Computed values

- Cs2RbZn3H9 [R-3m]: GGA-PBEsol atomic volume 13.8 Å^3/atom
- PdAu6In2 [C2/m], (001) surface, 8.0 Å film: LDA D(E) averaged from about 0.2 eV below to about 0.2 eV above E_F 0.363 states/eV per atom
- orthorhombic barium beryllium phosphide (Ba2BeP2) [Ibam]: r2SCAN+rVV10 shifted to the HSE06 gap RI at 589 nm (along a) 3.32, refractive index at 589 nm for light polarized along b 3.38, real part of the refractive index for E ∥ c at 589 nm 3.56
- hexagonal zirconium beryllium silicide (ZrBeSi) [P6_3/mmc]: phonons alone in r2SCAN, at 300 K electron λ_mfp (300 K, r2SCAN) 30.8 nm
- P4/nmm BaHI(001) on P3221 SiO2(10-11), fit 2: r2SCAN+rVV10 closest atomic contact across the interface 2.46 angstrom
- triclinic C32H36N2 [P-1]: r2SCAN+rVV10 heat of formation -0.04 eV atom⁻¹
- orthorhombic titanium chromium silicide (Ti2CrSi6) [C222]: r²SCAN ρλ figure of merit along the worst transport axis 24.1 ×10⁻¹⁶ Ω m²
- hexagonal Ti-Ag-Sn compound TiAgSn [P6_3/mmc]: r²SCAN number of 3d electrons per titanium atom in filled states 3.0, Ti 3d-band center vs. E_F (occupied states) -1.42 eV, number of 4d electrons per silver atom in filled states 9.7, Ag 4d-band center vs. E_F (occupied states) -5.89 eV, number of 5s electrons per tin atom in filled states 1.5, Sn 5s-band center vs. E_F (occupied states) -8.36 eV
- gamma-calcium metaphosphate: r²SCAN centre of the most intense infrared absorption band 998 cm^-1, integrated molar absorption coefficient of the strongest IR band 531 km/mol, infrared intensity sum 6152 km/mol, max. polar LO freq. 1330 cm^-1
- monoclinic lanthanum cobalt chromium oxide (La2CoCrO6) [P2_1/c]: r2SCAN+U effective hole mass along a direction tilted 19° from the normal to the a–b plane 3.6 m_0, m_h* (∥ b) 4.0 m_0, effective mass of holes at 19° to the a-axis 5.6 m_0
- monoclinic magnesium titanium telluride (MgTi2Te4) [C2/m]: r²SCAN magnetization M 0.29 Bohr magnetons per atom
- alpha-Ga4GeO8 [C2/m], chlorine dopant on an oxygen site (ClO), Wyckoff 4i, x = 0.35, y = 0, z = 0.54, growth conditions giving the defect its lowest formation energy: r2SCAN with HSE06 band edges (remark: further charges may be stable) energy of defect formation with the Fermi level at the gap centre 0.92 eV
- CsOH [Cmc21]: vdW-DF-cx atomic volume 17.8 Å^3/atom
- tetragonal MgNa2Se4Si [I-42m], at the lattice parameters of MgAg2SiSe4: GGA-PBEsol lowest optical phonon frequency at Γ (imaginary shown as negative) 19.82 cm^-1
- cubic cesium potassium yttrium hydride (Cs2KYH6) [Fm-3m], (100) surface plane: r²SCAN surface energy σ 0.30 J m-2
- orthorhombic AgInSSe [I2_12_12_1]: HSE06 + spin-orbit coupling undoped Seebeck coefficient α at 900 K (scattering rate ∝ DOS) -684 μV K⁻¹